Simulation summary

- rhombohedral Eu2NI [R-3m, No. 166]: r²SCAN+rVV10 magnitude of ms(Eu) with SOC 6.63 μ_B, magnitude of ms(N) with SOC 0.23 μ_B, net spin moment μS from a spin-orbit calculation 13.96 μB per formula unit
- tetragonal intermetallic CrFe2Pt [I-4m2, No. 119]: DFT-r2SCAN magnitude of ms(Cr) with SOC 2.96 μ_B, magnitude of ms(Fe) with SOC 2.96 μ_B, magnitude of ms(Pt) with SOC 0.20 μ_B, net spin moment μS from a spin-orbit calculation 2.74 μB per formula unit
- monoclinic strontium rhodium hafnium oxide (Sr2RhHfO6) [C2/m, No. 12]: DFT-r2SCAN magnitude of ms(Rh) with SOC 0.49 μ_B, net spin moment μS from a spin-orbit calculation 0.98 μB per formula unit
- tetragonal intermetallic GdPaRu2 [P4/mmm, No. 123]: DFT-r2SCAN magnitude of ms(Gd) with SOC 7.13 μ_B, magnitude of ms(Ru) with SOC 0.24 μ_B, net spin moment μS from a spin-orbit calculation 6.97 μB per formula unit
- rhombohedral YNi2SbO6 [R3, No. 146]: r²SCAN+U magnitude of ms(Ni) with SOC 1.68 μ_B
- Ba2RhIr [R3m]: r²SCAN+rVV10 magnitude of ms(Rh) with SOC 0.52 μ_B, magnitude of ms(Ir) with SOC 0.46 μ_B, net spin moment μS from a spin-orbit calculation 1.53 μB per formula unit
- elpasolite Cs2KYbF6: DFT-r2SCAN magnitude of ms(Yb) with SOC 0.89 μ_B, net spin moment μS from a spin-orbit calculation 0.92 μB per formula unit
- orthorhombic potassium europium cadmium antimonide (KEu2Cd2Sb3) [Pnma, No. 62]: r²SCAN+rVV10 magnitude of ms(Eu) with SOC 6.85 μ_B, net spin moment μS from a spin-orbit calculation 13.93 μB per formula unit
- Eu3CmV4O16 [C222]: DFT-r2SCAN magnitude of ms(Eu) with SOC 5.93 μ_B, Cm spin moment magnitude (with SOC) 6.16 μ_B, net spin moment μS from a spin-orbit calculation 24.75 μB per formula unit
- Eu2H2IBr [P4mm]: r²SCAN+rVV10 magnitude of ms(Eu) with SOC 6.68 μ_B, net spin moment μS from a spin-orbit calculation 13.96 μB per formula unit
- La2CoIr3As4 [P-4m2]: DFT-r2SCAN magnitude of ms(Co) with SOC 1.52 μ_B
- rhombohedral europium tin iodide (EuSn3I8) [R-3m, No. 166]: r²SCAN+rVV10 magnitude of ms(Eu) with SOC 6.89 μ_B, net spin moment μS from a spin-orbit calculation 6.98 μB per formula unit
- Ac2AuIrO8 [P-1]: DFT-r2SCAN magnitude of ms(Ir) with SOC 0.50 μ_B
- monoclinic Am(OH)2Cl [P21/m, No. 11]: DFT-r2SCAN magnitude of ms(Am) with SOC 5.32 μ_B
- orthorhombic nickel platinum oxide (NiPt3O6) [Cmmm, No. 65]: r²SCAN+U magnitude of ms(Ni) with SOC 1.73 μ_B
- tetragonal sodium titanium bismuth oxide (Na2Ti2Bi2O) [I4/mmm, No. 139]: DFT-r2SCAN magnitude of ms(Ti) with SOC 0.60 μ_B
- monoclinic potassium plutonium vanadium oxide (KPuVO5) [C2/c, No. 15]: DFT-r2SCAN magnitude of ms(Pu) with SOC 3.28 μ_B, net spin moment μS from a spin-orbit calculation 3.85 μB per formula unit
- RbPaNpO6 [Imma]: DFT-r2SCAN magnitude of ms(Np) with SOC 0.95 μ_B
- rhombohedral rubidium protactinium neptunium sulfide (Rb4PaNp3S8) [R-3m, No. 166]: r²SCAN+rVV10 magnitude of ms(Pa) with SOC 1.04 μ_B, magnitude of ms(Np) with SOC 3.54 μ_B, net spin moment μS from a spin-orbit calculation 13.53 μB per formula unit
- Cs3KRe2O8 [C2/m]: DFT-r2SCAN magnitude of ms(Re) with SOC 0.28 μ_B
- monoclinic CaWBO5 [C2/c, No. 15]: r²SCAN+U magnitude of ms(W) with SOC 0.42 μ_B
- monoclinic potassium neptunium bromide (K3NpBr6) [P21/c, No. 14]: r²SCAN+rVV10 magnitude of ms(Np) with SOC 3.63 μ_B, net spin moment μS from a spin-orbit calculation 3.88 μB per formula unit
- orthorhombic barium iron plutonium nitride (BaFePu2N4) [Cmcm, No. 63]: DFT-r2SCAN magnitude of ms(Fe) with SOC 3.05 μ_B, magnitude of ms(Pu) with SOC 3.47 μ_B, magnitude of ms(N) with SOC 0.23 μ_B, net spin moment μS from a spin-orbit calculation 3.71 μB per formula unit
- rhombohedral intermetallic HfTi2Zn9 [R-3m, No. 166]: DFT-r2SCAN magnitude of ms(Ti) with SOC 1.00 μ_B
- monoclinic KMnAmWO6 [P21, No. 4]: r²SCAN+U magnitude of ms(Mn) with SOC 4.17 μ_B, magnitude of ms(Am) with SOC 5.32 μ_B
- monoclinic strontium cobalt tungsten oxide (Sr2CoWO6) [C2/m, No. 12]: r²SCAN+U magnitude of ms(Co) with SOC 2.62 μ_B
- tetragonal lanthanum cobalt iridium phosphide (La2CoIr3P4) [P-4m2, No. 115]: DFT-r2SCAN magnitude of ms(Co) with SOC 1.35 μ_B
- orthorhombic intermetallic MnCu6Au5 [Immm, No. 71]: DFT-r2SCAN magnitude of ms(Mn) with SOC 4.12 μ_B, net spin moment μS from a spin-orbit calculation 4.46 μB per formula unit
- cubic intermetallic PuPt2 [Fd-3m, No. 227]: DFT-r2SCAN magnitude of ms(Pu) with SOC 4.80 μ_B, net spin moment μS from a spin-orbit calculation 5.03 μB per formula unit
- cubic KBaAmWO6 [F-43m, No. 216]: DFT-r2SCAN magnitude of ms(Am) with SOC 5.08 μ_B, net spin moment μS from a spin-orbit calculation 5.81 μB per formula unit
- tetragonal intermetallic La4CoAu3 [P4/mmm, No. 123]: DFT-r2SCAN magnitude of ms(Co) with SOC 1.66 μ_B
- hexagonal intermetallic ScMnSn [P-62m, No. 189]: DFT-r2SCAN magnitude of ms(Mn) with SOC 3.80 μ_B